Q: What does r2SCAN give for monoclinic Ni₂RhBi₄ (#12) (remark: metallic, and in good metals electrons carry most of the heat)?
A: The K/μ is 2.16, the P-wave velocity VP is 3.43 km s⁻¹, the sound velocity vT (shear mode) is 1.83 km s⁻¹, the average elastic wave velocity vm is 2.05 km s⁻¹, the Debye temp. is 217 K and the minimum lattice thermal conductivity κ_min is 0.50 W/(m·K).